Calculated properties

| Compound | Space group | Theory | Result |
|---|---|---|---|
| KPb | P4/mmm | r2SCAN meta-GGA | volume of the unit cell (2 atoms) 69.34 Å³; volume per atom 34.67 Å³ |
| Sr3Ga2As4 | C2/c | HSEsol | volume of the conventional unit cell 946.8 Å³; number of formula units Z 4; volume per atom 26.30 Å³ |